Calculated properties

2L-As2S3 | r2SCAN+rVV10 (remark: this method failed a lab check: work of separation) | work of separation: 0.264 J/m²